DFT results

* monoclinic K<sub>2</sub>BaNpSe<sub>4</sub> (No. 10): r2SCAN+rVV10 nearest neighbours (Np–Se) 2.80 Å, nearest neighbours (Ba–Se) 3.19 Å, nearest neighbours (K–Se) 3.23 Å
* TmFeO3 (Pnma), (001) surface, ending in O over 2 O and Tm: r2SCAN+U (remark: 4f moments left out) moment within spheres of topmost atoms (Fe) 3.78 μB
* K2PdBr5 (I4mm): r2SCAN+rVV10 mean electron effective mass 0.75 m_e
* cubic ordered Nb<sub>3</sub>In<sub>0.5</sub>Ga<sub>0.5</sub> (No. 200), uniaxially strained by -1.2% along [111]: hybrid DFT (HSE06) theoretical band gap 0.00 eV
* alpha-TiNBr (Pmmn): GW (G₀W₀@r2SCAN) quasiparticle weight at valence top 0.73, quasiparticle weight at conduction bottom 0.72
* monoclinic Tl<sub>3</sub>BrF<sub>2</sub> (No. 11): r2SCAN+rVV10 mean electron effective mass 0.68 m_e
* Cu3Au-type Ni<sub>3</sub>In, tin on the nickel site, 1-in-24 replacement: optPBE-vdW (remark: doubtful) net spin moment of the cell 0.023 μB
* trigonal SrLaCu<sub>2</sub>Si<sub>2</sub> (No. 164): DFT (r2SCAN) formation energy -0.54 eV/atom
* orthorhombic MoNiPt<sub>2</sub> (No. 47): DFT (r2SCAN) permittivity at 633 nm (ε1) -2.2, permittivity at 633 nm (ε2) 44
* monoclinic Ba<sub>5</sub>Sb<sub>2</sub> (No. 15): r2SCAN+rVV10 shifted to the HSE06 gap refractive index at long wavelengths 4.74, electronic permittivity 22.4, refractive index at 589 nm 3.09, birefringence at long wavelengths 0.320, birefringence at 589 nm 0.460, onset of direct absorption at 1 per μm 0.20 eV
* triclinic C<sub>20</sub>H<sub>26</sub>N<sub>4</sub>O<sub>6</sub>S<sub>2</sub> (No. 2): r2SCAN+rVV10 energy above hull 238 meV/atom, cohesive energy 4.66 eV/atom, density 1.45 g/cm³
* monoclinic Y<sub>4</sub>Rh<sub>4</sub>Ge<sub>3</sub> (No. 15): DFT (r2SCAN) resistivity times mean free path along worst axis 49.8 ×10⁻¹⁶ Ω m²
* amorphous Ti62Ba19Si12Bi7 oxide: r2SCAN+rVV10 (remark: a learned potential made the glass) electronic dielectric constant 4.27, static dielectric constant 19.7
* CrTeS (P3m1): r2SCAN+rVV10 states at Fermi level with spin-orbit coupling 0.37 per eV per atom
* orthorhombic Sr<sub>2</sub>As<sub>2</sub>S<sub>5</sub> (No. 29): r2SCAN shifted to the HSE06 gap refractive index at 589 nm (along a) 3.19, refractive index at 589 nm (along b) 2.94, refractive index at 589 nm (along c) 2.87
* tetragonal In<sub>3</sub>SbSe<sub>2</sub> (No. 139): r2SCAN+rVV10 wavelength (dip in reflectance) 650 nm, reflectance (dip in reflectance) 39 %
* triclinic Ba<sub>2</sub>Cu<sub>2</sub>Cd<sub>2</sub>Te<sub>5</sub> (No. 1): DFT (r2SCAN) mean electron effective mass 0.38 m_e
* AgBGeS4 (I-4): DFT (PBEsol) volume 19.4 Å³/atom
* monoclinic ordered TiTe<sub>1.5</sub>Se<sub>0.5</sub> (No. 6): r2SCAN+rVV10 layer strain when freed -0.3 %, layer spacing in the crystal 6.58 Å, shortest contact between layers 3.81 Å
* triclinic Cd<sub>2</sub>SnGeP<sub>3</sub>As (No. 1): DFT (r2SCAN) hole mass (harmonic mean over directions) 0.146 m_e, shear modulus (Hill average) 33.25 GPa, Young's modulus (Hill average) 85.47 GPa, energy of mixing from Cd2Ge2P3As and Cd2Sn2P3As in the C2 structure 3.644 meV/atom, Poisson's ratio (Hill average) 0.285, longitudinal speed of sound in a polycrystal 4.744 km/s
* rhombohedral AlB<sub>6</sub>N<sub>4</sub>P<sub>3</sub> (No. 160), (0001) biaxial strain, ε = -1.5%: DFT (r2SCAN) density of states within about 0.4 eV of the Fermi level 0.040 states/eV per atom, energy relative to the unstrained cell 6.830 meV/atom, mean in-plane stress, positive in tension -8.067 GPa
* Ga4PSb3 (Cm), -2.4% biaxial strain in the (001) plane: DFT (r2SCAN) longest distance from Ga to its first shell of neighbours 2.662 Å, strain normal to the (001) plane 1.647 %
* monoclinic Eu<sub>2</sub>Si<sub>2</sub>O<sub>7</sub> (No. 14): DFT (r2SCAN) effective density of valence states at 300 K 1.4e+20 per cm³, distance to the next valence band of its spin 0.00 eV, distance to the valence top of the other spin 0.24 eV
* orthorhombic La<sub>3</sub>Pd<sub>4</sub>Ge<sub>4</sub> (No. 71): DFT (r2SCAN) resistivity at 300 K of a square wire 8 nm wide in r2SCAN, with any correction for spin-orbit coupling 73.4 μΩ cm, Drude lifetime of the electrons at 300 K in r2SCAN, with any correction for spin-orbit coupling 5.0 fs, phonon-limited resistivity at 77 K by Ziman's formula in r2SCAN, with any correction for spin-orbit coupling 17.40 μΩ cm, plasma energy in r2SCAN, with any correction for spin-orbit coupling 3.42 eV, rise of the phonon-limited resistivity with temperature at 300 K in r2SCAN, with any correction for spin-orbit coupling 0.345 % per K, ratio of the highest to the lowest resistivity by direction 2.11
* tetragonal Cu<sub>2</sub>AuGaTe<sub>4</sub> (No. 121), (1 0 1) face, terminated by Au over Te and, on the other side, terminated by Te over Cu, Te and Ga: r2SCAN+rVV10 mean surface energy 0.55 J/m², mean tensile surface stress averaged over directions 0.5 N/m
* rhombohedral BaZrF<sub>6</sub> (No. 166): DFT (r2SCAN) quadrupole coupling size (Zr) 28.0 MHz, highest NQR line (Zr) 8.40 MHz, field gradient Vzz (F) -2.73 ×10²¹ V/m², field gradient's asymmetry (F) 0.64
* monoclinic Y<sub>3</sub>Pt<sub>2</sub>Zn<sub>9</sub> (No. 12), neutral missing yttrium atom (next to 4 Pt and 12 Zn), pure-element reservoirs, 28-atom supercell: PET-OMat-S (machine-learned potential) formation energy 2.58 eV
* orthorhombic Ga<sub>5</sub>As<sub>3</sub>Se<sub>3</sub> (No. 25), nitrogen on the selenium site, 2h site at (0.5, 0.35, 0.28), under the most favorable growth conditions for the defect: r2SCAN+rVV10 with HSE06 band edges (remark: further charges may be stable) formation energy with Fermi level in mid gap 1.75 eV
* tetragonal La<sub>2</sub>Rh<sub>3</sub>AuSn<sub>4</sub> (No. 115): DFT (r2SCAN) volume 22.5 Å³/atom
* triclinic K<sub>4</sub>Nb<sub>2</sub>Si<sub>8</sub>O<sub>23</sub> (No. 2): DFT (r2SCAN) strongest infrared line 984 cm-1, strongest infrared line's intensity 5813 km/mol, total infrared intensity 31788 km/mol, highest polar longitudinal frequency 1209 cm-1
* orthorhombic CuPd<sub>2</sub>F<sub>11</sub> (No. 72): r2SCAN+rVV10 plasma frequency 0.40 eV, rms Fermi velocity 0.35 ×10⁵ m/s, resistivity times mean free path 119 ×10⁻¹⁶ Ω m², lowest plasma frequency 0.37 eV, highest plasma frequency 0.43 eV, resistivity times mean free path along best axis 106 ×10⁻¹⁶ Ω m²
* monoclinic KNb<sub>13</sub>O<sub>33</sub> (No. 12): DFT (r2SCAN) electron mass (along b) 0.45 m_e, electron mass (along c) 0.93 m_e